Computed values

| Compound | Symmetry | Method | Remark | Result |
|---|---|---|---|---|
| monoclinic Lu2Ti3O7S2 | P21/m | r²SCAN | no self-trapped carrier was found | stabilization energy due to electron self-trapping 0.00 eV |
| orthorhombic sodium orthovanadate (Na3VO4) | Pmn21 | r²SCAN | - | stabilization energy due to electron self-trapping 0.93 eV; separation between the self-trapped electron level and the bottom of the conduction band 1.98 eV; self-trapping energy of a metal- or metalloid-centered electron polaron 0.93 eV |
| TaSbO5 | Cc | r²SCAN | - | stabilization energy due to electron self-trapping 0.08 eV; separation between the self-trapped electron level and the bottom of the conduction band 1.11 eV |